Calculated properties

tetragonal Ir4Co3Fe (I4/mmm, no. 139) | DFT (r2SCAN) | L* 89 | CIELAB a* (+ red, − green) -1 | colour coordinate b* 1 | chroma (C*ab) 2
hexagonal Ti4C2SbS (P-6m2, no. 187) | DFT (r2SCAN) | L* 77 | CIELAB a* (+ red, − green) 2 | colour coordinate b* 14 | chroma (C*ab) 14